DFT results

rhombohedral FeV$_2$B$_6$ (R$\bar{3}$m, no. 166)
functional: DFT-PBE
volume of the unit cell (hexagonal axes, Z = 6): 421.2 Å³
volume per atom: 7.800 Å³

Y4IrSe2 (Cmcm)
functional: r2SCAN+rVV10
volume of the unit cell (Z = 4): 706.2 Å³

monoclinic V$_2$MnAuO$_7$ (C2, no. 5)
functional: DFT-PBE
volume of the unit cell (22 atoms): 293.9 Å³

trigonal AgOs$_2$B$_3$ (P$\bar{3}$m1, no. 164)
functional: r2SCAN+rVV10
volume of the unit cell: 388.1 Å³
number of atoms in the cell: 36

trigonal Ga$_3$Te$_2$ (P$\bar{3}$m1, no. 164)
functional: r2SCAN+rVV10
volume of the unit cell: 570.8 Å³
number of atoms in the cell: 20
volume per atom: 28.54 Å³

alpha-arsenic tritelluride
functional: rVV10
volume of the unit cell: 613.2 Å³
number of formula units Z: 4

orthorhombic InScN$_2$ (Pmmn, no. 59)
functional: TPSS
volume of the unit cell: 97.48 Å³
number of formula units Z: 2

monoclinic ULi$_3$O$_4$ (P2/c, no. 13)
functional: DFT-PBEsol
volume of the unit cell: 172.4 Å³
number of atoms in the cell: 16

hexagonal TaLiO$_2$ (P6$_3$/mmc, no. 194)
functional: SevenNet-0+D3(BJ) (machine-learned potential)
volume of the unit cell (Z = 2): 75.62 Å³

Hf2NiAs (P21/m)
functional: DFT (r2SCAN)
volume of the unit cell: 136.3 Å³
number of formula units Z: 2

rhombohedral Al$_4$GaAs$_3$Sb$_2$ (R3m, no. 160)
functional: PET-OMat-S (machine-learned potential)
volume of the unit cell (hexagonal axes): 782.6 Å³
number of formula units Z: 3
volume per atom: 26.09 Å³

triclinic Bi$_2$MgF$_{12}$ (P$\bar{1}$, no. 2)
functional: r2SCAN+D3(BJ)
volume of the unit cell: 202.6 Å³
number of atoms in the cell: 15
volume per atom: 13.51 Å³

TlHgCl3 (Pnma)
functional: vdW-DF2
volume of the unit cell (Z = 4): 619.6 Å³

triclinic Na$_2$RhO$_6$H$_6$ (P$\bar{1}$, no. 2)
functional: r2SCAN+rVV10
volume of the unit cell (15 atoms): 127.9 Å³

half-Heusler BiIrHf
functional: PET-OMAD-S (machine-learned potential)
volume of the unit cell: 260.1 Å³
number of atoms in the cell: 12
volume per atom: 21.67 Å³

monoclinic zirconium trisulfide (P2$_1$/m, no. 11)
functional: rVV10
volume of the unit cell: 171.2 Å³
number of formula units Z: 2
volume per atom: 21.41 Å³

Cr3Ga (Pm-3n)
functional: DFT-PBEsol
volume of the unit cell: 93.20 Å³
number of atoms in the cell: 8

BiOF (P-43m)
functional: DFT-PBEsol
volume of the unit cell: 180.4 Å³
number of formula units Z: 4

tetragonal AgMn$_3$N (P$\bar{4}$m2, no. 115)
functional: MACE-MPA-0 (machine-learned potential)
remark: doubtful
volume of the unit cell (5 atoms): 61.96 Å³
volume per atom: 12.39 Å³

monoclinic gadolinium metaborate (C2/c, no. 15)
functional: DFT (r2SCAN)
volume of the unit cell: 392.0 Å³
number of atoms in the cell: 40
volume per atom: 9.800 Å³

tetragonal CuPt$_4$ (I4/m, no. 87)
functional: r2SCAN+D3(BJ)
volume of the unit cell (Z = 2): 144.1 Å³
volume per atom: 14.41 Å³

orthorhombic CoK$_2$O$_3$ (Cmcm, no. 63)
functional: r2SCAN+rVV10
volume of the unit cell (24 atoms): 421.4 Å³

fluorite-type radium fluoride
functional: DFT (r2SCAN)
volume of the unit cell: 261.0 Å³
number of formula units Z: 4

orthorhombic Pt$_2$B (Pnnm, no. 58)
functional: DFT-PBEsol
volume of the unit cell (6 atoms): 77.22 Å³